First-principles data

1. HfCuBi [No. 139]: r2SCAN+rVV10 conventional cell volume 266.3 Å³, number of atoms in the cell 12
2. Tl3BiAs2 [No. 160]: r2SCAN cell volume (hexagonal axes) 518.9 Å³, number of formula units Z 3
3. YCuSi [No. 194]: r2SCAN unit cell volume 111.7 Å³, number of atoms in the cell 6
4. Ba2SrTi3O9 [No. 6]: rigid-ion Morse (force field) (remark: doubtful) conventional cell volume (15 atoms) 188.6 Å³
5. double perovskite Cs2AgAsCl6: PBE cell volume 1181 Å³, number of formula units Z 4, volume per atom 29.54 Å³
6. Ba2ZrSnO6 [No. 225]: SevenNet-0 (machine-learned potential) unit-cell volume 600.3 Å³, number of formula units Z 4
7. GeSb2Se4 [No. 160]: rev-vdW-DF2 volume of the conventional unit cell (hexagonal axes) 546.3 Å³, number of atoms in the cell 21, volume per atom 26.01 Å³
8. BaSr5TiRu3SbO18 [No. 146]: r2SCAN cell volume (hexagonal axes) 1118 Å³, number of formula units Z 3, volume per atom 12.85 Å³
9. rock-salt MnO: MS2 unit cell volume (8 atoms) 85.68 Å³
10. Mn3AlC [Pm-3m]: r2SCAN unit cell volume 62.00 Å³, number of atoms in the cell 5
11. Cs3TmY2Te6 [No. 12]: r2SCAN+rVV10 conventional cell volume (24 atoms) 924.5 Å³, volume per atom 38.52 Å³
12. CuAgCl2 [No. 115]: GFN1-xTB (tight binding) (remark: doubtful: it relaxed to a cell whose proportions differ from the given one's by over 8%) conventional cell volume 95.27 Å³, number of atoms in the cell 4, volume per atom 23.82 Å³
13. α-LaB3O6: r2SCANh conventional cell volume 420.4 Å³, number of atoms in the cell 40, volume per atom 10.51 Å³
14. Zn4SnGeSi2N8 [No. 1]: MACE-MPA-0 (machine-learned potential) unit cell volume 187.9 Å³, number of formula units Z 1
15. SrPd2As2P2 [No. 71]: r2SCAN unit cell volume 297.5 Å³, number of atoms in the cell 14, volume per atom 21.25 Å³
16. TiSeTe [No. 164]: optB88-vdW cell volume V (6 atoms) 147.6 Å³